Formula	Space group	Functional	Barrier to sliding [meV/Å²]	Barrier to sliding, at the harder gap if there are two [meV/Å²]
GaAsO3	P6322	r2SCAN+rVV10	2.39	2.39
NbFeTe3	P21/m	r2SCAN+rVV10	4.49	4.49
TaTe5	Cmcm	r2SCAN+rVV10	4.60	4.60
ZrSe2S	P21/m	optB86b-vdW	1.99	1.99